{"formula": "Ca5LaTe6", "sg": "C2/m", "xc": "r2SCAN+rVV10", "resistivity × MFP, worst axis [×10⁻¹⁶ Ω m²]": 47.5}
{"formula": "SrAgAu2Ga", "sg": "#119", "xc": "r2SCAN", "resistivity × MFP, worst axis [×10⁻¹⁶ Ω m²]": 22.5}
{"formula": "Rh3Zn8", "sg": "#12", "xc": "r2SCAN", "resistivity × MFP, worst axis [×10⁻¹⁶ Ω m²]": 20.0}
{"formula": "L10 TiGa", "sg": "P4/mmm", "xc": "r2SCAN", "resistivity × MFP, worst axis [×10⁻¹⁶ Ω m²]": 12.7}
{"formula": "La6FeNi2", "sg": "#14", "xc": "r2SCAN", "resistivity × MFP, worst axis [×10⁻¹⁶ Ω m²]": 34.7}
{"formula": "Y5Mg4Pd2", "sg": "#55", "xc": "r2SCAN", "resistivity × MFP, worst axis [×10⁻¹⁶ Ω m²]": 27.3}
{"formula": "YPdAgSi2", "sg": "#119", "xc": "r2SCAN", "resistivity × MFP, worst axis [×10⁻¹⁶ Ω m²]": 17.3}
{"formula": "La3GaSn6", "sg": "#65", "xc": "r2SCAN", "resistivity × MFP, worst axis [×10⁻¹⁶ Ω m²]": 30.7}